Simulation summary

rhombohedral NdCr₃(BO₃)₄ was studied in r2SCAN+U, where its K0 equals 190 GPa. Within r2SCAN meta-GGA, GaAl2N3 [Cm] is found to have a K0 of 207 GPa. Within r2SCAN meta-GGA, Ba₃RuN₃ [P6₃/m] is found to have a K0 of 48 GPa. Within r2SCAN meta-GGA, ScTi₂Pb [Cmcm] is found to have a K0 of 89 GPa. Within r2SCAN meta-GGA, LaAlSi₂ [P3̄m1] is found to have a K0 of 79 GPa. BaZnAg2Ga [I4mm] was studied in PET-OMAD-S (machine-learned potential), where its K0 equals 55 GPa. Within r2SCAN meta-GGA, Rh₂HfGa [I4/mmm] is found to have a K0 of 206 GPa. Within r2SCAN meta-GGA, double perovskite Ba₂ZnReO₆ is found to have a K0 of 145 GPa.